Computed values

| Crystal | Symmetry | Functional | Remark | Result |
|---|---|---|---|---|
| V<sub>3</sub>SiN | Cmcm | DFT (r2SCAN) | - | total spin moment 0.00 μB per formula unit |
| VO<sub>2</sub> | P-1 | DFT (r2SCAN) | other calculations of this phase find no net moment | net magnetic moment per f.u. 1.00 μ_B |
| Li<sub>2</sub>MnV<sub>2</sub>S<sub>6</sub> | C2/m | DFT (r2SCAN) | - | net magnetic moment 7.00 μB/formula unit |
| Rh<sub>2</sub>CoRu<sub>5</sub>Ni<sub>4</sub> | Cm | SOGGA | another spin order may be lower | total magnetic moment 2.58 μB/formula unit |
| Pb2Cu7(AsO4)6 | P-1 | DFT (r2SCAN) | - | total magnetic moment per formula unit 1.00 μB |
| θ-Fe4Al13 | C2/m | DFT (LDA) | - | total magnetic moment 0.00 μB per formula unit |
| Sr<sub>3</sub>RuO<sub>5</sub> | Immm | DFT (PBEsol) | - | magnetic moment 0.47 μB per formula unit |
| LiAlMo<sub>4</sub>O<sub>8</sub> | F-43m | r²SCAN+U | - | total magnetization 0.00 μB per formula unit |
| Cr<sub>4</sub>Sb<sub>2</sub>P<sub>3</sub> | P-1 | r²SCAN+rVV10 | - | total magnetic moment 0.00 μB/formula unit |
| Rb<sub>4</sub>AuCl<sub>5</sub> | C2/m | r²SCAN+rVV10 | - | magnetic moment 0.00 μB/formula unit |
| MnZnSn2O6 | R3 | hybrid DFT (HSE06) | other calculations of this phase find no net moment | magnetic moment per formula unit 5.0 μB |
| Ti3Mg2 | R-3m | DFT (PBEsol) | another spin order may be lower | magnetic moment 1.97 μB/formula unit |